DFT results

Q: What does r²SCAN give for Rb3NaBe2F8 (rubidium sodium beryllium fluoride) (P-3m1, No. 164)?
A: The principal EFG component V_zz at the Na site is -0.124 ×10²¹ V/m², the quadrupole asymmetry parameter for sodium is 0.00, the Na quadrupolar coupling constant C_Q (absolute value) is 0.312 MHz, the frequency of the uppermost Na NQR line is 0.156 MHz, the principal EFG component V_zz at the Be site is -0.20 ×10²¹ V/m² and the quadrupole asymmetry parameter for beryllium is 0.00.

Task: estimate the r2SCAN+rVV10 result for TlYS2 (R-3m).
Answer: principal EFG component V_zz at the Tl site -7.58 ×10²¹ V/m², quadrupole asymmetry parameter for thallium 0.00, principal EFG component V_zz at the Y site 1.69 ×10²¹ V/m², quadrupole asymmetry parameter for yttrium 0.00, principal EFG component V_zz at the S site 1.08 ×10²¹ V/m² and quadrupole asymmetry parameter for sulfur 0.00

Q: What does r²SCAN give for Y4C2SeS (P-6m2, No. 187)?
A: The principal EFG component V_zz at the C site is 0.37 ×10²¹ V/m², the quadrupole asymmetry parameter for carbon is 0.00, the principal EFG component V_zz at the Se site is 5.64 ×10²¹ V/m², the quadrupole asymmetry parameter for selenium is 0.00, the principal EFG component V_zz at the S site is 1.34 ×10²¹ V/m² and the quadrupole asymmetry parameter for sulfur is 0.00.

Task: estimate the r2SCAN+rVV10 result for CsTlSeO4 (I-4, No. 82).
Answer: principal EFG component V_zz at the Cs site 7.72 ×10²¹ V/m², quadrupole asymmetry parameter for cesium 0.00, Cs quadrupolar coupling constant C_Q (absolute value) 0.640 MHz, frequency of the uppermost Cs NQR line 0.137 MHz, principal EFG component V_zz at the Tl site 6.90 ×10²¹ V/m² and quadrupole asymmetry parameter for thallium 0.00